Simulation summary

At the r2SCAN meta-GGA level, Sr4O3F2 (space group C2/m) shows a unit cell volume of 342.4 Å³ and a number of formula units Z of 2.
At the r2SCAN meta-GGA level, Li2Mg7Zn3O11 (space group P4/mmm) shows a unit cell volume of 222.2 Å³, a number of formula units Z of 1 and a volume per atom of 9.660 Å³.
According to r2SCAN meta-GGA, CsCaBi (space group P4/nmm) has a unit-cell volume of 273.8 Å³ and a number of formula units Z of 2.
At the r²SCAN+D3(BJ) level, bcc Au shows a conventional cell volume of 35.10 Å³ and a number of atoms in the cell of 2.
According to PET-OMat-S (machine-learned potential), A15 V3Ge has a unit-cell volume (Z = 2) of 108.1 Å³.
According to rev-vdW-DF2, PbGeBr2Cl2 (space group P1) has a volume of the conventional unit cell (Z = 1) of 178.3 Å³.
According to PET-MAD-S 1.6 (machine-learned potential), Hf3Zr3N2 (space group R32) has a unit cell volume (hexagonal axes, 24 atoms) of 423.7 Å³ and a volume per atom of 17.66 Å³.
At the r²SCAN+rVV10 level, C9H9F3N4O4 (space group P-1) shows a unit cell volume of 535.3 Å³ and a number of atoms in the cell of 58.
At the HSE06 hybrid DFT level, Rb4TiO4 (space group C2/c) shows a unit-cell volume of 792.4 Å³ and a number of atoms in the cell of 36.
At the r2SCAN meta-GGA level, Ca2Zr7O16 (space group R-3) shows a unit-cell volume (hexagonal axes, Z = 3) of 930.8 Å³.
At the r2SCAN meta-GGA level, Na3Ba3As2Bi (space group P-62m) shows a cell volume V of 290.3 Å³ and a number of formula units Z of 1.
At the r²SCAN+rVV10 level, Lu4C3 (space group I-43d) shows a unit cell volume of 431.8 Å³ and a number of atoms in the cell of 28.